Calculated properties

Rb3TlI4 in I4/mmm; r²SCAN shifted to the HSE06 gap+SOC; long-wavelength limit of the optical refractive index n∞ 1.88; electronic contribution to the dielectric constant 3.52; real refractive index (589 nm) 1.96; Δn (long-wavelength limit) 0.015; Δn at 589 nm 0.035; constringence 12
a-B-Ca-Si-O-N (cation ratio B:Ca:Si = 62:21:17, N/(N+O) = 0.32); r²SCAN+rVV10 (remark: a learned potential made the glass); average B Born effective charge Z* 2.08 e; average Ca Born effective charge Z* 2.41 e; average N Born effective charge Z* -2.00 e; average O Born effective charge Z* -1.75 e; average Si Born effective charge Z* 3.18 e
AgFe2Cl6 in C2; r²SCAN+U+rVV10; formation energy -0.94 eV atom⁻¹
CsBrO3 in R3m; r²SCAN (remark: signs depend on the cell's orientation); d33 coefficient for second-harmonic generation 1.31 pm/V; d31 coefficient for second-harmonic generation 0.71 pm/V; d22 coefficient for second-harmonic generation -0.11 pm/V
Ti5Co4In in P4/mmm; r²SCAN; interband ε2 at 0.5 eV 69; interband ε2 at 0.75 eV 34; interband ε2 at 1 eV 20; interband ε2 at 1.25 eV 17; interband ε2 at 1.5 eV 18; interband ε2 at 2 eV 20
Ru2CoAl3 in P-3m1; r²SCAN; computed bandgap energy 0.00 eV
Y3In2Al2 in C2/m; r²SCAN; number of 4d electrons per yttrium atom in filled states 2.1; mean energy of the filled yttrium 4d states measured from the Fermi level -1.68 eV; number of 5s electrons per indium atom in filled states 1.1; mean energy of the filled indium 5s states measured from the Fermi level -5.74 eV; number of 5p electrons per indium atom in filled states 2.3; mean energy of the filled indium 5p states measured from the Fermi level -2.02 eV
CuZrF6 in P-1, at 300 K; r²SCAN; median heat-carrier MFP 6.0 nm; median vg of heat-carrying phonons 2.3 km/s; median τ of heat-carrying phonons 2.3 ps
(100) Ni3Sn4 surface in C2/m, half a layer of Sn termination above Ni and, on the other side, half a layer of Sn termination above Sn and Ni; r²SCAN; surface energy averaged over both terminations 1.16 J m⁻²; mean direction-averaged surface stress (tensile positive) 0.7 N/m
ordered CaSe0.2S0.8 in C2/m, holes; r²SCAN+SOC; Seebeck coefficient at 900 K and a carrier concentration of 1e+18 cm⁻³ 676 uV/K; Seebeck coefficient at 900 K and a carrier concentration of 1e+19 cm⁻³ 479 uV/K; Seebeck coefficient at 900 K and a carrier concentration of 1e+20 cm⁻³ 287 uV/K; Seebeck coefficient at 900 K and a carrier concentration of 1e+21 cm⁻³ 127 uV/K
CoIrS4 in P21/c; r²SCAN; d ln M/d ln V 0.26; K 137 GPa
ScNb2Mn9 in C2/m; r²SCAN; d ln M/d ln V 1.42; K 80.1 GPa
CuAu-I ordered In0.5Ga0.5As in P-4m2; r²SCAN+SOC (remark: The undoped crystal's own electrons and holes change the coefficient by 10 μV/K or more up to 10¹⁸ per cm³ at 600 K and up to 10¹⁹ at 900 K, and the second set's often at heavier doping and lower temperature too. Those values, of which some even have their sign reversed, hang on the gap, and on giving electrons and holes the same relaxation time. r2SCAN usually makes a gap too narrow. HSE06 gives these bands a gap of 0.59 eV); Seebeck coefficient S of the undoped material at room temperature -389 uV/K; Seebeck coefficient S of the undoped material at 600 K -198 uV/K; Seebeck coefficient S of the undoped material at 900 K -135 uV/K
YbMgGa4 in P-6m2; r²SCAN; 450 nm reflectance 67 %; 550 nm reflectance 63 %; 633 nm reflectance 57 %; 650 nm reflectance 56 %
PtZnSi in Pnma; r²SCAN; volume-normalised absorption cross-section of a small spherical particle in water over 400–700 nm 17 μm²/μm³; volume-normalised absorption cross-section of a small spherical particle in water over 700–1350 nm 4.7 μm²/μm³
ordered AgAlTe0.5Se1.5 in C2, N dopant on a Se site, site 2b at 0 0.74 0.5; r²SCAN+rVV10 with HSE06 band edges; number of unpaired spins in charge state 0 1; number of unpaired spins in charge state -1 0.00
Pb3SnTe4 in C2/m, -0.5% biaxial strain in the (001) plane; PBEsol (remark: doubtful); me* 0.12 m_e
SnV2O6 in C2/c, on the lattice of SnNb2O6; r²SCAN; mean nearest-neighbour (NN) spacing 1.761 Å; mean distance between the vanadium site and the 6 closest atoms 1.990 Å
Zr2IrNi in Amm2, on the lattice of Zr2CoNi; LDA; computed bandgap energy 0.00 eV
Ga4TiO8 in C2/m, Ce on Ga's site, site 4i at 0.24 0 0.64; HSE06 (remark: further charges may be stable); transition level ε(+/0) measured from the VBM 3.44 eV; transition level ε(+/0) measured down from the CBM 0.82 eV
KAuThSe3 in Cmcm; r²SCAN+rVV10; average Bader charge of K 0.83 e; average Bader charge of Au -0.23 e; average Bader charge of Th 2.22 e; average Bader charge of Se -0.94 e
Rb2Na2ZrS3Se in P1, on the lattice of Cs2Na2ZrS3Se; r²SCAN; frequency of the lowest Γ-point optical mode (negative values denote imaginary frequencies) 37.59 cm⁻¹; average high-frequency dielectric constant 2.861; long-wavelength index of refraction (isotropic average) 1.692
Mn5Fe5Si6 in Amm2; r²SCAN; mass per unit volume 6.24 g/cm^3
Ta2HfC3 in Immm, on the lattice of Ta2TiC3; rSCAN; DOS within ~0.2 eV of EF 0.247 states/eV per atom
rhombohedral LiNbO3 in R3c, Ta dopant on a Li site; r²SCAN with HSE06 band edges (remark: further charges may be stable); transition level ε(4+/3+) measured from the VBM 4.10 eV; transition level ε(4+/3+) measured down from the CBM 0.93 eV
AgMnOSe in P4/nmm; r²SCAN; zz component of the O electric-field-gradient tensor in its principal axis system -6.70 ×10²¹ V/m²; electric field gradient asymmetry η at the oxygen nucleus 0.00; O quadrupolar coupling constant CQ (absolute value) 4.15 MHz; maximum oxygen nuclear quadrupole resonance (NQR) frequency 1.24 MHz; zz component of the Se electric-field-gradient tensor in its principal axis system 0.76 ×10²¹ V/m²; electric field gradient asymmetry η at the selenium nucleus 0.00
BaSn3Sb2 in C2/m; r²SCAN+rVV10; Ba 5d contribution to N(EF) in states per eV per Ba atom 0.25; Sn 5s contribution to N(EF) in states per eV per Sn atom 0.084; Sn 5p contribution to N(EF) in states per eV per Sn atom 0.34; Sb 5s contribution to N(EF) in states per eV per Sb atom 0.016; Sb 5p contribution to N(EF) in states per eV per Sb atom 0.32
MgZr2Cu2 in P42/mnm; r²SCAN; shear modulus G 40.1 GPa; elastic modulus (E) 107 GPa; ν 0.33; mass per unit volume 6.18 g/cm^3; K 106 GPa; universal elastic anisotropy index 0.24
Hf2ON2 in I4/mmm; r²SCAN; root-mean-square displacement of Hf along one axis at 298 K 0.064 Å; root-mean-square displacement of O along one axis at 298 K 0.120 Å; root-mean-square displacement of N along one axis at 298 K 0.077 Å
Ca4V2O9 in P-3c1, holes; r²SCAN+SOC (remark: The holes are so heavy that they may hop rather than move in bands, which the calculation assumes); Seebeck coefficient at 900 K and a carrier concentration of 1e+18 cm⁻³ 856 uV/K; Seebeck coefficient at 900 K and a carrier concentration of 1e+19 cm⁻³ 658 uV/K; Seebeck coefficient at 900 K and a carrier concentration of 1e+20 cm⁻³ 459 uV/K; Seebeck coefficient at 900 K and a carrier concentration of 1e+21 cm⁻³ 259 uV/K
Co5SbO8 in C2/c; r²SCAN+U; elastic tensor component C44 47.5 GPa; elastic tensor component C55 58.1 GPa; elastic tensor component C66 72.2 GPa; elastic tensor component C15 24.6 GPa; elastic tensor component C25 -19.0 GPa; elastic tensor component C35 8.8 GPa
Nb5MnIr4 in P4/mmm; PBEsol; formation energy -0.41 eV atom⁻¹